Mn3Fe9C4 in No. 1
functional: DFT (r2SCAN)
(ρλ)_max (worst transport axis): 25.8 ×10⁻¹⁶ Ω m²
transport spin polarization: 57 %

MgPtAl3 in Pnma
functional: DFT (r2SCAN)
(ρλ)_max (worst transport axis): 33.4 ×10⁻¹⁶ Ω m²